{"formula": "Re3Co", "sg": "P63/mmc", "xc": "LDA", "volume of the unit cell [Å³]": 105.2, "number of atoms in the cell": 8}
{"formula": "InAsO₂", "sg": "R3̄m", "xc": "optB86b-vdW", "volume of the unit cell (hexagonal axes) [Å³]": 177.9, "number of atoms in the cell": 12}
{"formula": "ZnSbP", "sg": "P3m1", "xc": "HSE12", "volume of the unit cell (3 atoms) [Å³]": 60.20}
{"formula": "GaAuCoNb₅", "sg": "Fmmm", "xc": "r²SCAN", "volume of the unit cell [Å³]": 1068, "number of formula units Z": 8}
{"formula": "Ti2P", "sg": "Pnma", "xc": "PET-OMat-S (machine-learned potential)", "volume of the unit cell [Å³]": 177.2, "number of formula units Z": 4}
{"formula": "Sn₄CuNi₂Co", "sg": "P3m1", "xc": "PBEsol", "volume of the unit cell [Å³]": 136.1, "number of formula units Z": 1}
{"formula": "GdZr2F11", "sg": "Ibam", "xc": "PBE+U", "volume of the unit cell [Å³]": 855.7, "number of formula units Z": 4}
{"formula": "BiSn₃Ir₄Sr₂", "sg": "P4̄m2", "xc": "r²SCAN", "volume of the unit cell [Å³]": 227.3, "number of formula units Z": 1, "volume per atom [Å³]": 22.73}
{"formula": "BaTh3Au2", "sg": "P4/mmm", "xc": "r²SCAN", "volume of the unit cell [Å³]": 181.0, "number of formula units Z": 1}
{"formula": "InAuSb", "sg": "P4/nmm", "xc": "AM05", "volume of the unit cell (Z = 2) [Å³]": 146.9}
{"formula": "InAu₂Ca", "sg": "I4/mmm", "xc": "HISS", "volume of the unit cell [Å³]": 171.2, "number of atoms in the cell": 8}
{"formula": "ZnInNO", "sg": "Pmc21", "xc": "r²SCAN", "volume of the unit cell [Å³]": 111.1, "number of atoms in the cell": 8, "volume per atom [Å³]": 13.88}
{"formula": "Ga₄Pd₄ZrSr", "sg": "P4mm", "xc": "PBE", "volume of the unit cell [Å³]": 189.0, "number of atoms in the cell": 10, "volume per atom [Å³]": 18.90}
{"formula": "Ta3CN2", "sg": "P-62m", "xc": "r²SCAN", "volume of the unit cell (6 atoms) [Å³]": 65.82}
{"formula": "GaAlSe₃", "sg": "Cc", "xc": "HISS", "volume of the unit cell (Z = 4) [Å³]": 556.2}
{"formula": "Cu8Mg4Ge4PTe15", "sg": "Cm", "xc": "HSEsol", "volume of the unit cell [Å³]": 1730, "number of formula units Z": 2}